Computed values

Ba3AgZn3 [C2/m]
functional: r2SCAN
V_zz at the Ag nucleus: 10.4 ×10²¹ V/m²
Ag-site field-gradient asymmetry parameter: 0.11